First-principles data

Boltzmann equation in r2SCAN gives RbZnAlP$_{2}$ in No. 119 a coherence fraction κ$_{C}$/(κ$_{P}$ + κ$_{C}$) at 300 K from r2SCAN BTE calculations of 2 % and a directionally averaged lattice thermal conductivity κ$_{L}$ at 300 K from the r2SCAN phonon BTE of 4.06 W/m·K.
Boltzmann equation in r2SCAN gives Sm$_{2}$OSeF$_{2}$ in No. 176 a coherence fraction κ$_{C}$/(κ$_{P}$ + κ$_{C}$) at 300 K from r2SCAN BTE calculations of 10 %, a directionally averaged lattice thermal conductivity κ$_{L}$ at 300 K from the r2SCAN phonon BTE of 3.53 W/m·K, a ratio of the largest to the smallest principal lattice thermal conductivity at 300 K calculated with r2SCAN of 3.0, a r2SCAN phonon thermal conductivity κ$_{ph}$ in the direction of poorest heat conduction at 300 K of 2.10 W/m·K and a mean relative phonon linewidth at 300 K (r2SCAN) of 1.6 %.
Boltzmann equation in r2SCAN gives Na$_{6}$ZrO$_{5}$ in No. 107 a coherence fraction κ$_{C}$/(κ$_{P}$ + κ$_{C}$) at 300 K from r2SCAN BTE calculations of 14 %, a r²SCAN-calculated mean κ$_{ph}$ at 300 K of 3.7 W/m·K, a κ$_{L}$ anisotropy (max/min) at 300 K from the r²SCAN phonon BTE of 1.00, a lattice contribution to the thermal conductivity along the least conducting axis at 300 K, calculated by solving the BTE with the r²SCAN functional of 3.70 W/m·K and an average relative linewidth ⟨Γ/ω⟩ at 300 K from the r2SCAN phonon Boltzmann equation of 3.7 %.
Boltzmann equation in r2SCAN gives KScO$_{2}$ in No. 166 a coherence fraction κ$_{C}$/(κ$_{P}$ + κ$_{C}$) at 300 K from r2SCAN BTE calculations of 2 %, a r²SCAN-calculated mean κ$_{ph}$ at 300 K of 9.95 W/m·K, a κ$_{L}$ anisotropy (max/min) at 300 K from the r²SCAN phonon BTE of 1.58, a lattice contribution to the thermal conductivity along the least conducting axis at 300 K, calculated by solving the BTE with the r²SCAN functional of 7.18 W/m·K and an average relative linewidth ⟨Γ/ω⟩ at 300 K from the r2SCAN phonon Boltzmann equation of 1.9 %.